First-principles data

Experiment gives SnO2 (P42/mnm) an electronic permittivity of 4.1 (approximate value), a refractive index of 1.997 (tetragonal, 293 K) and a size of the birefringence of 0.097 (cassiterite (rutile), at 589 nm). When cassiterite (SnO2) is calculated with HSE, the ε∞ is 3.91, the RI is 1.98, the optical birefringence is 0.093, the reflectance R (hν < Eg) is 0.108 and the electronic polarizability volume is 4.26 Å³ per formula unit.
When monoclinic (Br5)(AsF6) (C2/c, no. 15) is calculated with r2SCAN+rVV10, the average partial charge on arsenic by Bader partitioning is 3.26 e, the average partial charge on bromine by Bader partitioning is 0.19 e and the average partial charge on fluorine by Bader partitioning is -0.70 e.
When CaCd2NpO6 (R3) is calculated with r²SCAN, the formation energy is -2.42 eV atom⁻¹.
We ran r2SCAN+rVV10 with HSE06 band edges on Ba3In2O6 (001) [I4/mmm] with a Ti4O5 (100) [I4/m] overlayer (remark: this method failed a lab check: a barrier's change between two metals on one substrate) and found that its n-type Schottky barrier height is -0.407 eV and its p-type Schottky barrier height is 2.52 eV.
We ran r²SCAN on tetragonal KAu4Sn2 (I-4c2, no. 120) and found that its principal component of the electric field gradient at the potassium site is 3.52 ×10²¹ V/m², its asymmetry parameter of the electric field gradient at K is 0.37, its K quadrupolar coupling constant CQ (absolute value) is 5.13 MHz, its highest nuclear quadrupole resonance frequency of potassium is 2.62 MHz, its principal component of the electric field gradient at the tin site is -17.7 ×10²¹ V/m² and its asymmetry parameter of the electric field gradient at Sn is 0.18.
When monoclinic Cu3AgP8 (P21/c, no. 14) is calculated with GGA-PBEsol, the theoretical band gap Eg is 0.52 eV.
We ran r²SCAN on TaPd4Au3 (C2/m) and found that its Im ε_inter at ħω = 0.5 eV is 64, its Im ε_inter at ħω = 0.75 eV is 47, its Im ε_inter at ħω = 1 eV is 37, its Im ε_inter at ħω = 1.25 eV is 30, its Im ε_inter at ħω = 1.5 eV is 28 and its Im ε_inter at ħω = 2 eV is 28.
When monoclinic CsAlP2Se3S4 (C2, no. 5) is calculated with r2SCAN+rVV10, the cell volume per atom is 26.8 Å³ per atom.
When orthorhombic Ba2CaTe3 (Fddd, no. 70) is calculated with r2SCAN+rVV10, the cell volume per atom is 39.3 Å³ per atom.
When trigonal Pu2O2S (P-3m1, no. 164) is calculated with r2SCAN shifted to the HSE06 gap, the theoretical absorption onset energy minus bandgap is 0.00 eV, the optical absorption edge at 10 μm⁻¹ (direct transitions only) is 2.30 eV, the direct optical absorption coefficient α at λ = 589 nm is 0.00 per μm and the ideal PCE at 0.5 μm absorber thickness (direct transitions only) is 16.9 %.
We ran r2SCAN shifted to the HSE06 gap on Rb5RuO4F2 (Amm2) and found that its long-wavelength refractive index is 1.66, its ε∞ is 2.75, its refractive index n (λ = 589 nm) is 1.71, its zero-frequency electronic birefringence Δn(0) is 0.009, its birefringence value (Δn) at λ = 589 nm is 0.012 and its optical absorption edge at 1 μm⁻¹ (direct transitions only) is 2.71 eV.
When CaCuAs (P-62m) is calculated with PET-MAD-S 1.6 (machine-learned potential), the modulus of rigidity (Hill average) is 40.37 GPa, the E_VRH is 100.2 GPa, the total-energy difference E − E_P63/mmc is 113.8 meV per atom, the Poisson's ratio νH in the Hill approximation is 0.241, the longitudinal sound velocity vl (polycrystalline) is 4.755 km s⁻¹ and the shear sound speed (polycrystalline) is 2.778 km s⁻¹.
We ran r²SCAN on orthorhombic CeMg2TiN4 (Pmn21, no. 31) and found that its hull distance is 65 meV per atom, its cohesive energy of the solid is 5.28 eV atom⁻¹ and its density ρ is 4.49 g/cm^3.
When triclinic GeTeI (P-1, no. 2) is calculated with r2SCAN+rVV10, the theoretical band gap Eg is 0.21 eV.
We ran r2SCAN+rVV10 on rhombohedral YbOCl (R-3m, no. 166) (300 K) and found that its 3rd-order/2nd-order force ratio in percent for thermal displacements with classical statistics is 15, its 100 × τ_4ph⁻¹/τ_total⁻¹ for heat-carrying modes is 4 and its tunnelling contribution as a percentage of thermal conductivity is 0.00.
When orthorhombic Mg5Rh6Zn (Immm, no. 71) is calculated with r²SCAN, the volume-normalized absorption cross section of a small nanosphere in water (400–700 nm) is 25 μm²/μm³ and the volume-normalized absorption cross section of a small nanosphere in water (700–1350 nm) is 5.3 μm²/μm³.
We ran r²SCAN on tetragonal Pd2Pt6Ga (P42/mnm, no. 136) and found that its real part of the dielectric function at 633 nm is -16 and its ε″(633 nm) is 20.
We ran r2SCAN+U+rVV10 on triclinic TlMoBr6 (P-1, no. 2) and found that its hole effective mass at 20° from the b axis is 3.2 m0, its hole effective mass at 4 degrees from the crystallographic c direction is 5.4 m0 and its hole effective mass at 17° from the normal to the bc plane is 7.3 m0.
When orthorhombic Sr3GeSe4 (Pmm2, no. 25) is calculated with r2SCAN+rVV10 and r2SCAN, the Fröhlich α (electrons) is 3.15, the electron-polaron binding energy Eb is 57 meV, the dimensionless Fröhlich hole–phonon coupling constant is 3.38, the polaronic binding energy of a hole is 61 meV and the mean LO phonon frequency ωLO is 17 meV.
We ran r²SCAN on a (111) slab of cubic Ho4NiGa12 (Im-3m, no. 229) (terminated by 3 Ga, with Ho4Ga6 beneath and, on the other side, Ni-terminated, with 3 Ga beneath) and found that its average surface energy of the two slab faces is 1.18 J m⁻² and its mean tensile surface stress averaged over in-plane directions is 2.1 N/m.
When hexagonal Ta3ZnC2 (P63/mmc, no. 194) is calculated with r²SCAN, the DOS at the Fermi level is 0.38 per eV per atom.
When ZrS2 (0001) [P-3m1] covered by Cr3Si (111) [Pm-3n] is calculated with r2SCAN+rVV10 (remark: this method failed a lab check: work of separation), the ideal work of separation is 2.37 J m⁻².
When BaSrAl4O8 (P1) is calculated with GAM, the cell volume per atom is 14.9 Å³ per atom.
When orthorhombic Zr4CoN2 (Cmcm, no. 63) is calculated with r²SCAN, the Zr-4d N(EF) per eV per Zr atom is 0.46, the Co-3d N(EF) per eV per Co atom is 0.66 and the N-2p N(EF) per eV per N atom is 0.073.
When cubic Ba2SrRhSe6 (Fm-3m, no. 225) is calculated with PET-OMat-S (machine-learned potential), the second-order elastic constant C11 is 84.23 GPa, the second-order elastic constant C12 is 25.76 GPa and the second-order elastic constant C44 is -7.49 GPa.
When tetragonal Sr2CuSi2O7 (P-421m, no. 113) is calculated with r²SCAN, the net magnetization is 0.00 μ_B/atom.
We ran r²SCAN on tetragonal Ca2Pd5InAl2 (P4/mbm, no. 127) and found that its In quadrupolar coupling constant CQ (absolute value) is 82.0 MHz, its highest nuclear quadrupole resonance frequency of indium is 13.7 MHz, its principal component of the electric field gradient at the aluminum site is -0.98 ×10²¹ V/m², its asymmetry parameter of the electric field gradient at Al is 0.25, its Al quadrupolar coupling constant CQ (absolute value) is 3.47 MHz and its highest nuclear quadrupole resonance frequency of aluminum is 1.03 MHz.
When a (110) slab of monoclinic Nb5V (C2/m, no. 12) (d_slab = 6.1 Å) is calculated with r²SCAN, the ⟨dNN⟩ is 2.617 Å, the z_max − z_min of the slab's atomic positions is 4.825 Å and the shortest interatomic distance d_min is 2.528 Å.
We ran r2SCAN+U on Na14Cu7Ti5Sn2O28 (P2/m) and found that its bulk modulus B0 is 103 GPa.
We ran r2SCAN+U+rVV10 on triclinic Co(PF6)2 (P-1, no. 2) and found that its band gap pressure coefficient is -11.8 meV/GPa, its theoretical band-gap deformation potential dE_g/d ln V is 0.33 eV, its theoretical volume deformation potential of the minimum direct band gap is 0.12 eV, its logarithmic volume derivative of the magnetic moment is -0.01 and its modulus of hydrostatic compression is 28.2 GPa.
We ran r2SCAN+rVV10 on orthorhombic ZrGeF6 (Cmme, no. 67) and found that its cell volume per atom is 13.2 Å³ per atom.
We ran r²SCAN on monoclinic Y2W2C3 (C2/m, no. 12) and found that its volume-normalized absorption cross section of a small nanosphere in water (400–700 nm) is 15 μm²/μm³ and its volume-normalized absorption cross section of a small nanosphere in water (700–1350 nm) is 6.5 μm²/μm³.